Calculated properties

trigonal BaSb₂O₆ (P-31m, trigonal)
functional: DFT (PBEsol)
lowest Γ-point phonon frequency excluding acoustic modes (imaginary reported as negative): 90.95 cm⁻¹
orientation-averaged phonon thermal conductivity at 300 K: 7.562 W m⁻¹ K⁻¹
κL perpendicular to c at 300 K: 9.448 W m⁻¹ K⁻¹
c-axis lattice thermal conductivity at 300 K: 3.789 W m⁻¹ K⁻¹
mean phonon thermal conductivity κph at 300 K, excluding phonon-isotope scattering: 7.611 W m⁻¹ K⁻¹

orthorhombic ZnMgSiO₄ (Imma, orthorhombic)
functional: MACE-MPA-0 (machine-learned potential)
lowest Γ-point phonon frequency excluding acoustic modes (imaginary reported as negative): 94.87 cm⁻¹